Calculated properties

r2SCAN+rVV10 with HSE06 band edges gives Sn vacancy in Ag2BeSnSe4 (I-42m) (remark: further charges may be stable) a relaxation energy for hole capture in charge state -1 of 0.08 eV and an emission linewidth at 300 K for hole capture by the -1 charge state of 0.16 eV.
r2SCAN with HSE06 band edges gives a Sb vacancy defect in K2AgSb3O9 (Pn-3) a Franck-Condon shift dFC for capture of an electron by a center of charge +1 of 0.51 eV, an avg. phonon energy (e⁻ capture at q = +1) of 63 meV and a Huang–Rhys factor S (lower bound, electron capture, q = +1) of 8.0.